Formula, Symmetry, Theory, Result
Al2GaAg5, Immm, r2SCAN, interband imaginary permittivity ε″ at 3 eV 6.7; interband imaginary permittivity ε″ at 5 eV 3.4
Pd9Zr2Mg, P4/mmm, r2SCAN, interband imaginary permittivity ε″ at 0.5 eV 43; interband imaginary permittivity ε″ at 0.75 eV 14; interband imaginary permittivity ε″ at 1 eV 5.5; interband imaginary permittivity ε″ at 1.25 eV 7.3; interband imaginary permittivity ε″ at 1.5 eV 17; interband imaginary permittivity ε″ at 2 eV 41
Ir2RhMg, Imm2, r2SCAN, interband imaginary permittivity ε″ at 3 eV 18; interband imaginary permittivity ε″ at 5 eV 6.0
Mn5Ge, Cmmm, r2SCAN, interband imaginary permittivity ε″ at 3 eV 14; interband imaginary permittivity ε″ at 5 eV 10
Al3CuPt4Y2, P-4m2, r2SCAN, interband imaginary permittivity ε″ at 3 eV 8.9; interband imaginary permittivity ε″ at 5 eV 6.8
Zn2Ag6La, P4/mmm, r2SCAN, interband imaginary permittivity ε″ at 3 eV 3.8; interband imaginary permittivity ε″ at 5 eV 5.0
AuAg2La8, C2/m, r2SCAN, interband imaginary permittivity ε″ at 3 eV 7.6; interband imaginary permittivity ε″ at 5 eV 4.1
PdMoTi3, Cmcm, r2SCAN, interband imaginary permittivity ε″ at 3 eV 19; interband imaginary permittivity ε″ at 5 eV 9.4